Simulation summary

Crystal & Symmetry & Functional & Result \\
\hline
sodium lithium barium nitride (Na$_{14}$LiBa$_{14}$N$_6$) & No. 225 & r2SCAN meta-GGA & elastic constant (C11) 11.5 GPa; elastic constant (C12) 5.3 GPa; elastic constant (C44) 4.9 GPa \\
La-Co-Sn compound La$_3$Co$_2$Sn$_7$ & No. 65 & r2SCAN meta-GGA & elastic constant (C11) 133 GPa; elastic constant (C12) 46.8 GPa; elastic constant (C13) 46.3 GPa; elastic constant (C22) 134 GPa; elastic constant (C23) 45.4 GPa; elastic constant (C33) 119 GPa \\
yttrium indium telluride (Y$_5$InTe$_4$) & No. 87 & r²SCAN+rVV10 & elastic constant (C11) 135 GPa; elastic constant (C12) 33.0 GPa; elastic constant (C13) 16.0 GPa; elastic constant (C33) 165 GPa; elastic constant (C44) 21.7 GPa; elastic constant (C66) 37.0 GPa \\
Ca2RhIrZn & Imm2 & r2SCAN meta-GGA & elastic constant (C44) 26.4 GPa; elastic constant (C55) 49.8 GPa; elastic constant (C66) 32.9 GPa \\